Calculated properties

crystal & space group & method & remark & result \\
\hline
cubic ZrFe4Ag & No. 216 & r²SCAN & - & magnetic moment 9.04 μB/formula unit \\
orthorhombic Y2MnNi & No. 26 & r²SCAN & - & magnetic moment 0.00 μB/formula unit \\
hexagonal TcOsB4 & No. 187 & r²SCAN & - & total spin moment per formula unit 0.00 μB \\
trigonal Sc2MgC & No. 156 & GGA-PBEsol & - & magnetic moment 0.00 μB per formula unit \\
alpha-Li2IrO3 & - & PBE+D3 & in its own antiferromagnetic order & magnetic moment 0.00 μB per formula unit \\
rhombohedral Mg2Mn3S2Te3 & No. 160 & GGA-PBEsol & another spin order may be lower & net moment 14.83 μB per formula unit \\
orthorhombic TaCo2As3 & No. 31 & r²SCAN+rVV10 & the magnetic order is undecided & total magnetic moment 0.51 μB per formula unit \\
monoclinic Pd2SeS3 & No. 4 & r²SCAN & - & net magnetic moment 0.00 μB/formula unit \\
tetragonal BaSrMgTeO6 & No. 129 & HSE & - & magnetic moment per formula unit 0.00 μB \\
rhombohedral NaPrSe2 & No. 166 & r²SCAN+rVV10 & 4f moments left out & total magnetic moment 0.00 μB/formula unit \\
cubic ScCuSn & No. 216 & B3LYP & - & magnetic moment 0.00 μB/formula unit \\
tetragonal V5Ge2As & No. 140 & r²SCAN & - & magnetic moment 0.00 μB/formula unit \\
L11 PtCu & - & r²SCAN & - & net magnetic moment per formula unit 0.00 μB \\
hexagonal MnAlB4 & No. 191 & r²SCAN & - & total spin moment 0.00 μB per formula unit \\
hexagonal BiTeCl & No. 186 & HSE06+D3 & - & magnetic moment per formula unit 0.00 μB \\
trigonal Ta2Nb & No. 164 & r²SCAN & - & magnetic moment 0.00 μB/formula unit \\
tetragonal Ti3Mo2Co & No. 123 & PBEsol+SOC & - & total spin moment 0.26 μB per formula unit \\
orthorhombic ZnGa2P4 & No. 33 & r²SCAN & - & magnetic moment 0.00 μB per formula unit \\
hexagonal VMnB4 & No. 191 & r²SCAN & - & net moment 2.18 μB/formula unit \\
tetragonal TcSn15Ge32Si16 & No. 81 & r²SCAN & the magnetic order is undecided & magnetic moment 0.00 μB per formula unit \\
cubic Cs2KNiF6 & No. 225 & r²SCAN & - & net moment 1.0 μB per formula unit \\
tetragonal Ra3SiO5 & No. 140 & r²SCAN & - & net moment 0.00 μB per formula unit \\
orthorhombic La3Ni8B6 & No. 69 & GGA-PBE & - & net moment per formula unit 0.00 μB \\
orthorhombic Be2PI & No. 33 & r²SCAN & - & magnetic moment 0.00 μB/formula unit \\
hexagonal Tl6Cr2O7 & No. 174 & r²SCAN & - & net magnetic moment 4.00 μB per formula unit \\
monoclinic KCr(SO4)2 & No. 12 & r²SCAN+U & - & magnetic moment 0.00 μB per formula unit \\
AgGaTeS & Cc & HSEsol & - & magnetic moment 0.00 μB per formula unit \\
monoclinic Na2Cu2F7 & No. 15 & r²SCAN & - & magnetic moment 0.00 μB/formula unit \\
inverse perovskite Ba3PbO & Pm-3m & r²SCAN+rVV10 & - & total magnetic moment 0.00 μB per formula unit \\
cubic Pd3CrS4 & No. 215 & r²SCAN & - & total magnetic moment per formula unit 0.00 μB \\
C2N4S2 & C2/m & r²SCAN+D3 & - & magnetic moment 0.00 μB/formula unit \\
monoclinic Fe2SbTe3 & No. 6 & r²SCAN & - & net moment per formula unit 0.00 μB \\